Simulation summary

Compound, Symmetry, Theory, C46 [GPa]
LaRh3P2, C2/m, DFT-r2SCAN, 10.4